{"formula": "zirconium vanadium sulfide (ZrVS2)", "sg": "Pmma", "xc": "HSE06 hybrid DFT", "remark": "another spin order may be lower", "total spin moment [μB/formula unit]": 1.71}
{"formula": "lithium niobium nitride (Li2Nb3N4)", "sg": "R-3m", "xc": "r2SCAN meta-GGA", "total spin moment [μB/formula unit]": 0.00}
{"formula": "Fe2Ti3O9", "sg": "C2/c", "xc": "r2SCAN meta-GGA", "total spin moment [μB/formula unit]": 0.00}
{"formula": "strontium magnesium phosphide (SrMg4P)", "sg": "Cmcm", "xc": "r2SCAN meta-GGA", "total spin moment [μB/formula unit]": 0.00}
{"formula": "TaReS4", "sg": "P-6m2", "xc": "PBE+D3(BJ)", "total spin moment [μB/formula unit]": 0.27}
{"formula": "Mo3ReS5Se3", "sg": "P3m1", "xc": "DFT (PBE)", "total spin moment [μB/formula unit]": 0.40}
{"formula": "AsI2In3Te2", "sg": "P3m1", "xc": "r2SCAN+rVV10", "total spin moment [μB/formula unit]": 0.00}
{"formula": "Sc2Ni2N3Cl3", "sg": "P-6m2", "xc": "r2SCAN meta-GGA", "remark": "another spin order may be lower", "total spin moment [μB/formula unit]": 3.22}